Simulation summary

Pt2Ga2Al (P-3m1, trigonal) by r²SCAN => unscreened free-electron (Drude) plasma energy 5.62 eV, minimum unscreened ħω_p over polarizations 4.79 eV, lowest plasmon energy 16.96 eV, fraction of incident sunlight absorbed by an opaque specimen 46 %, T_vis of a 10 nm film 30 %, spectral width of the hyperbolic regime 0.00 eV
Gd3Si5 on InGaP2(001) by r2SCAN with HSE06 band edges (remark: this method failed a lab check: a barrier's change between two contacts on one III–V crystal; this method failed a lab check: a barrier's change between two nitrides or other such compounds on Si or Ge; 4f levels left out) => Schottky barrier to the conduction band 0.680 eV, Schottky barrier to the valence band 1.05 eV
TlMnScTe3 (Cmcm, orthorhombic) by r2SCAN+rVV10 => principal component of the electric field gradient at the thallium site 2.71 ×10²¹ V/m², quadrupole asymmetry parameter for thallium 0.86, principal component of the electric field gradient at the manganese site -2.01 ×10²¹ V/m², quadrupole asymmetry parameter for manganese 0.46, size of the Mn NMR quadrupolar coupling CQ 16.0 MHz, highest NQR transition frequency for Mn 4.63 MHz
TaMoW6 (P4/mmm, tetragonal) by PBEsol => lowest optical phonon frequency at Γ (imaginary shown as negative) 130.6 cm-1, phonon contribution to the basal-plane electrical resistivity at 300 K 5.298 μΩ-cm, phonon-induced electrical resistivity in the c direction at 300 K 5.480 μΩ-cm, λep 0.207, electronic mean free path at T = 300 K 21.39 nm
Sr2CeYCu2RuO10 (I4mm, tetragonal) by r2SCAN+U => average atomic basin volume of strontium from Bader analysis 16.3 Å3, average atomic basin volume of cerium from Bader analysis 14.8 Å3, average atomic basin volume of yttrium from Bader analysis 11.9 Å3, average atomic basin volume of copper from Bader analysis 9.6 Å3, average atomic basin volume of ruthenium from Bader analysis 9.4 Å3, average atomic basin volume of oxygen from Bader analysis 12.2 Å3
La4ScAg3 (Pmmm, orthorhombic) by r²SCAN => mean atoms-in-molecules (AIM) charge on La 1.00 e, mean atoms-in-molecules (AIM) charge on Sc 0.10 e, mean atoms-in-molecules (AIM) charge on Ag -1.36 e
Sc2IrPd3Si4 (P-4m2, tetragonal) by r²SCAN => principal component of the electric field gradient at the scandium site 1.63 ×10²¹ V/m², quadrupole asymmetry parameter for scandium 0.03, size of the Sc NMR quadrupolar coupling CQ 8.66 MHz, highest NQR transition frequency for Sc 1.86 MHz
ZrNi (Pnma) by r²SCAN => Ni–Ni nearest-neighbor distance 2.57 Å, shortest Zr–Ni bond length 2.67 Å
KEuI3 (Cmcm, orthorhombic) by r2SCAN+rVV10 shifted to the HSE06 gap => refractive index na at 589 nm 1.89, index of refraction along b at a wavelength of 589 nm 1.85, real part of the refractive index for E ∥ c at 589 nm 1.86
fluorite-type CaF2(111)/RuAl(110) interface by r2SCAN+rVV10 (remark: this method failed a lab check: a work of adhesion's change between two substrates) => W_sep 0.45 J m⁻², adhesion work (no more than twice the surface energy of the metal) 0.45 J m⁻², contact angle 146 deg
Cu3AsS4 (P-43m, cubic) by HISS (remark: doubtful) => calculated VBM–CBM gap 0.96 eV; vs experimental value: Cu3AsS4 (phase not stated): band gap = 1.24 eV (298 K)
LaPd3 on top of c-BN(110) by r²SCAN => interface energy per unit area 3.27 J m⁻²
SrMg3TiN4 (I4_1/a, tetragonal), V_N, 16f position, fractional coordinates 0.08, 0.08, 0.69, synthesis conditions most favouring the defect by r2SCAN with HSE06 band edges => formation energy at the VBM for charge state +3 -2.94 eV, formation energy at the VBM for charge state +2 -2.30 eV, formation energy at the VBM for charge state +1 -0.92 eV, formation energy at the VBM for charge state 0 1.48 eV, formation energy at the VBM for charge state -1 4.46 eV
Sr2CaP2 (Ibam), interstitial Ca, in the growth that favours it most by r2SCAN+rVV10 with HSE06 band edges (remark: further charges may be stable) => formation energy at the VBM for charge state +2 -0.64 eV, formation energy at the VBM for charge state +1 1.14 eV, formation energy at the VBM for charge state 0 2.98 eV
RuSbAs (Pmn21) by r2SCAN+SOC => magnitude of the valence-band spin splitting 57 meV, spin-splitting energy ΔE (CB) 52 meV
In2S3 (Cm, monoclinic) by r2SCAN+rVV10 => ΔEf -0.74 eV/atom; vs experimental value: In2S3 (SOL-A): formation enthalpy = -85 kcal/mol (298 K)
TiZr2S6 (C2/m, monoclinic) by rVV10 => ΔEf -1.60 eV/atom
TaNi7 (Fm-3m), +3% uniaxial strain along [110], other dimensions held by r2SCAN-L (remark: doubtful) => total magnetic moment per atom 0.25 μB/atom
NiGaP (F-43m), on the lattice of NiAlP by PBEsol => lowest optical phonon frequency at Γ (imaginary shown as negative) 236.2 cm-1
HfZr2Se4 (Pnnm) by r2SCAN+rVV10 => total magnetic moment per atom 0.00 μB/atom
Mg2GeO4 (Pnma), electrons by r2SCAN+SOC => thermoelectric power (TEP) at 600 K with doping of 1e+18 per cubic centimetre -466 uV/K, thermoelectric power (TEP) at 600 K with doping of 1e+19 per cubic centimetre -272 uV/K, thermoelectric power (TEP) at 600 K with doping of 1e+20 per cubic centimetre -107 uV/K
CdI2-type VI2, at T = 600 K by r2SCAN+U+rVV10 => lattice thermal conductivity (κl) along [100] 5.0 W/(m K), lattice thermal conductivity along the b axis 5.0 W/(m K), lattice thermal conductivity along [001] 0.46 W/(m K)
WRh2Ir (Amm2) by r²SCAN => L* 83, color coordinate a* 0.00, colour coordinate b* -2, metric chroma C*ab 2
HfZr2C2 (Fddd, orthorhombic) by r²SCAN => width of the photon-energy range with indefinite permittivity 0.00 eV, chroma C* 5, lightness in CIE L*a*b* colour space 71, color coordinate a* 2, b* value 4, lowest principal plasma energy 2.29 eV